Calculations on CeRu2Si2 (space group I4/mmm, tetragonal) with PBE0 yield a unit cell volume of 173.3 Å³ and a number of formula units Z of 2. Calculations on Ga2SeTe (space group R3m, rhombohedral) with PBE+D3(BJ) yield a volume of the unit cell (hexagonal axes) of 324.3 Å³, a number of formula units Z of 3 and a volume per atom of 27.02 Å³. Calculations on Au2BaGe2 (space group I4/mmm, tetragonal) with r²SCAN yield a cell volume V (10 atoms) of 228.5 Å³. With rVV10, we obtain for C18H10F3NO6S4 (space group P-1) a unit cell volume (84 atoms) of 960.0 Å³. Calculations on C3Ta2Ti (space group P-3m1, trigonal) with GGA-PBE yield a cell volume (6 atoms) of 65.48 Å³. Calculations on Ba2HfO4 (space group I4/mmm) with r²SCAN yield a cell volume (14 atoms) of 234.1 Å³. Calculations on Ag5ScSi (space group P4/mmm, tetragonal) with MACE-MPA-0 (machine-learned potential) yield a unit cell volume of 130.4 Å³, a number of formula units Z of 1 and a volume per atom of 18.63 Å³. With MACE-MPA-0 (machine-learned potential), we obtain for AgCu2Ir (space group P4/mmm, tetragonal) a volume of the unit cell (Z = 1) of 56.03 Å³.